Computed values

## Na₂Se₂O₇ in P1̄, no. 2
r2SCAN0 results
cell volume: 302.9 Å³
number of atoms in the cell: 22
volume per atom: 13.77 Å³

## TlAgSe in P4/nmm, no. 129
r2SCANh results
cell volume: 155.2 Å³
number of atoms in the cell: 6

## ZrRh₂Ga in I4/mmm, no. 139
DFT-HSE06 results
cell volume (Z = 2): 123.1 Å³

## YbMn2Sb2 in P-3m1
SevenNet-l3i5 (machine-learned potential) results
cell volume (5 atoms): 130.3 Å³

## titanite-type CaTiGeO₅ in P2₁/c, no. 14
DFT-HSE06 results
cell volume (32 atoms): 389.8 Å³

## Fe₂Ni₃Pt₃ in Pmmm, no. 47
DFT-r2SCAN results
cell volume (Z = 1): 103.4 Å³
volume per atom: 12.93 Å³

## AgAu₃Ga₂ in C2/c, no. 15
DFT-r2SCAN results
cell volume: 429.1 Å³
number of formula units Z: 4

## PdCuSn₄ in P4/mmm, no. 123
DFT-r2SCAN results
cell volume: 134.5 Å³
number of formula units Z: 1

## NdBiO₃ in P4/nmm, no. 129
r2SCAN+U results
cell volume (10 atoms): 169.7 Å³
volume per atom: 16.97 Å³

## Y₂ScAg₃ in P4/mmm, no. 123
DFT-r2SCAN results
cell volume: 134.8 Å³
number of formula units Z: 1

## Li₂ZnO₂ in I2₁2₁2₁, no. 24
DFT-r2SCAN results
cell volume (20 atoms): 195.2 Å³

## Nb₆TeS in Pm3̄, no. 200
vdW-DF3-opt2 results
cell volume: 137.7 Å³
number of formula units Z: 1

## TaCu₂Al in Fm3̄m, no. 225
optB88-vdW results
cell volume (Z = 4): 229.3 Å³
volume per atom: 14.33 Å³

## RaAlInBr₆ in R3, no. 146
HSE06+D3(BJ) results
cell volume (hexagonal axes): 985.7 Å³
number of formula units Z: 3
volume per atom: 36.51 Å³

## TaFe4Zn in F-43m
DFT-PBEsol results
cell volume (24 atoms): 289.7 Å³
volume per atom: 12.07 Å³

## BaGa₂GeSe₆ in P1, no. 1
r2SCAN+rVV10 results
cell volume (10 atoms): 265.3 Å³

## KNa₂ZnH₅ in Immm, no. 71
DFT-r2SCAN results
cell volume (18 atoms): 231.7 Å³

## LaBiGeO₆ in P312, no. 149
DFT-r2SCAN results
cell volume: 125.5 Å³
number of atoms in the cell: 9
volume per atom: 13.94 Å³

## CuCo₃PtNi₃ in P4̄m2, no. 115
MACE-MPA-0 (machine-learned potential) results
cell volume: 94.00 Å³
number of formula units Z: 1

## Cu₂AsTe in P6̄m2, no. 187
DFT-PBEsol results
cell volume: 70.37 Å³
number of atoms in the cell: 4

## Zn₅In₂O₈ in I4̄m2, no. 119
DFT-r2SCAN results
cell volume: 404.0 Å³
number of formula units Z: 2

## LiClO₄ in Pnma, no. 62
DFT-PBEsol results
cell volume: 288.7 Å³
number of atoms in the cell: 24
volume per atom: 12.03 Å³

## Sr₆Sn₂O in P2₁/c, no. 14
DFT-r2SCAN results
cell volume: 591.1 Å³
number of formula units Z: 2

## HfZr₂SiO₈ in Amm2, no. 38
DFT-PBE results
cell volume: 268.0 Å³
number of atoms in the cell: 24

## Ba2ScS4 in I4/mmm
SevenNet-l3i5 (machine-learned potential) results
cell volume: 392.6 Å³
number of atoms in the cell: 14

## NbPt₂S₃Se₃ in P3m1, no. 156
r2SCAN+D3(BJ) results
cell volume (9 atoms): 183.5 Å³

## TiCo2Ga in Fm-3m
DFT-r2SCAN results
cell volume (16 atoms): 194.6 Å³

## Ag₂HgGeS₂Te₂ in C2, no. 5
PBEsol+D3(BJ) results
cell volume: 399.6 Å³
number of formula units Z: 2
volume per atom: 24.98 Å³

## BaLaAl₂Ge₂ in Pmm2, no. 25
PET-MAD-S 1.6 (machine-learned potential) results
cell volume (6 atoms): 155.0 Å³

## Nb₈Al in I4/mmm, no. 139
DFT-r2SCAN results
cell volume (Z = 2): 320.4 Å³

## Cr₂FeAl in Pmmm, no. 47
DFT-PBEsol results
remark: doubtful
cell volume: 46.01 Å³
number of atoms in the cell: 4
volume per atom: 11.50 Å³

## Na₅VO₄(SO₄) in P4̄2m, no. 111
DFT-r2SCAN results
cell volume: 228.3 Å³
number of atoms in the cell: 15